Q: What does GGA-PBEsol give for CaZrCo$_2$ (P4/mmm, tetragonal)?
A: The net magnetic moment is 0.09 μB per atom.

Task: estimate the r²SCAN result for CrAsTe (P2$_1$3, cubic) (at 600 kelvin).
Answer: frequency below which heat is carried in 100 nm grains (50%) 64 cm-1 and frequency below which heat is carried in 100 nm grains (90%) 103 cm-1